Simulation summary

Calculations on tetragonal ordered BaSe<sub>0.5</sub>S<sub>0.5</sub> (space group P4/mmm) with DFT (LDA) yield a volume of the unit cell (4 atoms) of 130.2 Å³. Calculations on Zr4AlInN2 (space group P-6m2) with DFT (LDA) yield a volume of the unit cell of 129.5 Å³ and a number of formula units Z of 1. With DFT-PBE, we obtain for cubic Ge<sub>7</sub>C (space group P-43m) a conventional cell volume of 164.5 Å³, a number of formula units Z of 1 and a volume per atom of 20.56 Å³. Calculations on tetragonal Pd-Cu compound Pd<sub>5</sub>Cu<sub>4</sub> (space group I4/mmm) with DFT (r2SCAN) yield a conventional cell volume (Z = 2) of 243.2 Å³. With HSEsol, we obtain for Cs3Cu3Sb2 (space group P-3m1) a volume of the conventional unit cell of 328.6 Å³, a number of atoms in the cell of 8 and a volume per atom of 41.07 Å³. Calculations on tetragonal lanthanum oxide (La<sub>2</sub>O) (space group P4/mmm) with DFT (r2SCAN) yield a unit-cell volume of 69.23 Å³, a number of atoms in the cell of 3 and a volume per atom of 23.08 Å³. Calculations on rhombohedral potassium lanthanum oxide (KLaO<sub>2</sub>) (space group R-3m) with r²SCAN+U yield a conventional cell volume (hexagonal axes) of 223.2 Å³, a number of formula units Z of 3 and a volume per atom of 18.60 Å³. With DFT-PBEsol, we obtain for monoclinic cadmium copper oxide (CdCu<sub>2</sub>O<sub>3</sub>) (space group P2/m) (remark: doubtful: it relaxed to a cell whose proportions differ from the given one's by over 8%) a volume of the unit cell (Z = 1) of 69.37 Å³ and a volume per atom of 11.56 Å³. With r²SCAN+rVV10, we obtain for orthorhombic potassium thallium lead bromide (KTl<sub>2</sub>Pb<sub>2</sub>Br<sub>7</sub>) (space group Imm2) a cell volume of 911.3 Å³, a number of formula units Z of 2 and a volume per atom of 37.97 Å³. With r²SCAN+U, we obtain for tetragonal copper cobalt oxide (CuCoO<sub>2</sub>) (space group P4<sub>2</sub>/mmc) a unit cell volume (8 atoms) of 90.56 Å³ and a volume per atom of 11.32 Å³. With PET-OMat-S (machine-learned potential), we obtain for tetragonal La<sub>2</sub>Co<sub>2</sub>O<sub>3</sub>Se<sub>2</sub> (space group I4/mmm) (remark: not the ground state) a cell volume of 315.0 Å³ and a number of atoms in the cell of 18. Calculations on RbAlTe2 (space group I4/mcm) with r²SCAN+rVV10 yield a cell volume of 543.4 Å³, a number of formula units Z of 4 and a volume per atom of 33.96 Å³. Calculations on rhombohedral Ga<sub>2</sub>B<sub>2</sub>P<sub>3</sub>Sb (space group R3m) with DFT (LDA) yield a unit-cell volume (hexagonal axes) of 408.2 Å³ and a number of atoms in the cell of 24. Calculations on trigonal mercury nickel oxide (HgNi<sub>3</sub>O<sub>4</sub>) (space group P-3m1) with r²SCANh yield a conventional cell volume of 85.60 Å³ and a number of atoms in the cell of 8. Calculations on monoclinic SbSe<sub>2</sub> (space group C2/m) with r²SCAN+D3(BJ) yield a volume of the conventional unit cell of 339.0 Å³ and a number of atoms in the cell of 12. With DFT-PBEsol, we obtain for triclinic InSb<sub>2</sub>Se (space group P-1) a unit-cell volume of 245.7 Å³ and a number of formula units Z of 2. With DFT (r2SCAN), we obtain for HfW (space group R-3m) a conventional cell volume (hexagonal axes, Z = 3) of 111.9 Å³. With DFT (r2SCAN), we obtain for monoclinic molybdenum nickel silicide (Mo<sub>4</sub>Ni<sub>5</sub>Si<sub>3</sub>) (space group P2/m) a volume of the conventional unit cell of 144.8 Å³ and a number of atoms in the cell of 12. With DFT (r2SCAN), we obtain for tetragonal barium cadmium oxide (BaCdO<sub>2</sub>) (space group P4/mmm) a unit cell volume (4 atoms) of 69.82 Å³. Calculations on tetragonal Mg-Nb-Pt compound MgNb<sub>2</sub>Pt<sub>9</sub> (space group P4/mmm) with DFT (r2SCAN) yield a unit cell volume of 186.5 Å³ and a number of atoms in the cell of 12. Calculations on trigonal iron rhodium silicide (FeRhSi) (space group P-3m1) with r²SCAN+rVV10 yield a unit-cell volume of 73.44 Å³ and a number of formula units Z of 2. With MACE-MPA-0 (machine-learned potential), we obtain for LiCd2GaO4 (space group I-42m) a unit cell volume (Z = 2) of 226.1 Å³. With DFT (r2SCAN), we obtain for B-Ta<sub>2</sub>O<sub>5</sub> a cell volume (Z = 4) of 335.4 Å³. With DFT (LDA), we obtain for CsCl-type FeSi a volume of the unit cell (2 atoms) of 20.08 Å³ and a volume per atom of 10.04 Å³. With DFT (r2SCAN), we obtain for rhombohedral Mg-Ag compound MgAg<sub>6</sub> (space group R-3m) a unit-cell volume (hexagonal axes) of 367.1 Å³ and a number of atoms in the cell of 21. With DFT (r2SCAN), we obtain for tetragonal hafnium zirconium ruthenium antimonide (HfZrRu<sub>2</sub>Sb<sub>2</sub>) (space group P-4m2) a cell volume (6 atoms) of 125.0 Å³ and a volume per atom of 20.83 Å³. With DFT (r2SCAN), we obtain for Sc4Sn3 (space group I-43d) a unit-cell volume of 669.5 Å³, a number of formula units Z of 4 and a volume per atom of 23.91 Å³. Calculations on rhombohedral HgSnCO (space group R3m) with MACE-MPA-0 (machine-learned potential) yield a volume of the unit cell (hexagonal axes) of 205.6 Å³ and a number of formula units Z of 3. Calculations on monoclinic SnPtS<sub>2</sub>Te<sub>2</sub> (space group P2/m) with HSE06+D3(BJ) yield a cell volume V of 142.7 Å³ and a number of formula units Z of 1. With DFT (r2SCAN), we obtain for tetragonal Nb-Re compound Nb<sub>3</sub>Re (space group P4/mmm) a unit-cell volume of 68.16 Å³ and a number of atoms in the cell of 4. Calculations on trigonal SnGeSe<sub>4</sub> (space group P-3m1) with PBE+D3 yield a cell volume of 295.3 Å³ and a number of formula units Z of 2. Calculations on orthorhombic Al<sub>5</sub>AsSe<sub>4</sub> (space group Immm) with PET-OMAD-S (machine-learned potential) yield a conventional cell volume of 382.9 Å³ and a number of formula units Z of 2.